{"formula": "amorphous As27Ge7Se56.1Te9.9", "xc": "r2SCAN+D3", "remark": "a learned potential made the glass", "energy of formation per atom [eV per atom]": -0.039}
{"formula": "Ru3CoNiAl5", "sg": "P4mm", "case": "at 12 GPa", "xc": "DFT (r2SCAN)", "calculated energy gap [eV]": 0.0}
{"formula": "NiCuAl2", "sg": "R3m", "xc": "PET-OMat-S (machine-learned potential)", "elastic stiffness constant C44 [GPa]": 47.85, "Poisson's ratio ν_H in the Hill approximation": 0.332, "polycrystalline P-wave velocity [km s⁻¹]": 5.707, "isotropic aggregate V_S [km s⁻¹]": 2.859, "Debye temperature from elastic constants [K]": 402.3}
{"formula": "PdFeZr2", "sg": "Fm-3m, No. 225", "case": "double counting: fixed, bands: pbesol, kelvin: 600", "xc": "PBEsol+DMFT at 600 K with a fixed double counting", "magnetic-ion contribution to the states at the poorer edge of the DMFT gap (0 if there is no gap or a wide band sets it) [%]": 0.00}
{"formula": "Pd2PtCu2Au2", "sg": "C2/m", "xc": "DFT (r2SCAN)", "shear modulus G [GPa]": 44.9, "Young modulus [GPa]": 124, "Poisson's ratio ν": 0.38, "mass density [g/cm³]": 14.8, "K [GPa]": 177, "elastic anisotropy index Aᵁ": 1.3}
{"formula": "La3OsO8", "sg": "P-1", "xc": "DFT (r2SCAN)", "volume [Å^3/atom]": 14}
{"formula": "K2TlUBr8", "sg": "P2/m", "xc": "r2SCAN+U", "energy above the convex hull [meV/atom]": 89, "mass density [g/cm³]": 4.08}
{"formula": "InKSe", "sg": "Cmcm, No. 63", "xc": "DFT (r2SCAN)", "E_f [eV per atom]": -1.0}